Simulation summary

yttrium scandate (YScO₃) (#161) was studied in GGA-PBE (remark: doubtful), where its unit cell volume (hexagonal axes) equals 393.9 Å³, its number of formula units Z equals 6 and its volume per atom equals 13.13 Å³. Within r2SCAN+SOC, Sn₃Pb₂Si₃ (#38) is found to have a unit cell volume of 484.3 Å³, a number of formula units Z of 2 and a volume per atom of 30.27 Å³. Within GGA-PBEsol, YAuOSe (#160) is found to have a unit cell volume (hexagonal axes, 12 atoms) of 221.7 Å³. Within DFT-LDA, Ti₂GeC MAX phase (#194) is found to have a unit cell volume of 101.4 Å³, a number of atoms in the cell of 8 and a volume per atom of 12.68 Å³. BaSr5O6 (P-62m) was studied in rigid-ion Morse (force field), where its conventional cell volume (Z = 1) equals 213.2 Å³. Within optB88-vdW, Rb₄H₄TeSSe₂ (#8) is found to have a volume of the conventional unit cell of 703.4 Å³, a number of formula units Z of 2 and a volume per atom of 29.31 Å³. InNbRuS5 (R3m) was studied in r2SCAN+rVV10, where its unit cell volume (hexagonal axes, 24 atoms) equals 474.5 Å³ and its volume per atom equals 19.77 Å³. Within r²SCAN, SrAl₂TiO₆ (#155) is found to have a volume of the unit cell (hexagonal axes) of 302.1 Å³, a number of formula units Z of 3 and a volume per atom of 10.07 Å³. B1 lanthanum monotelluride was studied in PET-MAD-S 1.6 (machine-learned potential), where its unit cell volume equals 268.4 Å³, its number of atoms in the cell equals 8 and its volume per atom equals 33.55 Å³. lacunar spinel Mo₄GaSe₈ was studied in MACE-MPA-0 (machine-learned potential), where its volume of the unit cell (52 atoms) equals 1092 Å³. NaAg₂OsCl₈ (#10) was studied in r2SCAN+rVV10, where its volume of the unit cell (Z = 1) equals 283.3 Å³. Within r²SCAN, Ca4HgPb2 (R-3m) is found to have a volume of the unit cell (hexagonal axes) of 674.0 Å³ and a number of atoms in the cell of 21. Ba4Mg3Zn2 (C2/m) was studied in r²SCAN, where its unit-cell volume (18 atoms) equals 676.4 Å³. C15 LaIr₂ was studied in optPBE-vdW, where its cell volume V equals 469.8 Å³ and its number of formula units Z equals 8. Within GGA-PBEsol, silicon (Si) (#136) is found to have a unit cell volume of 275.7 Å³ and a number of atoms in the cell of 12. La (I4/mmm) was studied in GGA-PBEsol, where its volume of the unit cell equals 67.60 Å³ and its number of atoms in the cell equals 2.